First-principles data

[HSE06] Dy2CuB8O16 (P21/c) (remark: 4f levels left out): calculated least direct gap = 4.69 eV
[HSE06] B2C6Ca (Fmm2): calculated least direct gap = 1.02 eV
[HSE06] LaBi2CuO4Br2 (I-4m2): calculated least direct gap = 1.70 eV, calculated band gap with spin-orbit coupling = 1.37 eV, density = 7.22 g/cm³, energy above competing phases = 3 meV/atom
[HSE06] BaNbO6RbZr (R-3m): calculated least direct gap = 3.77 eV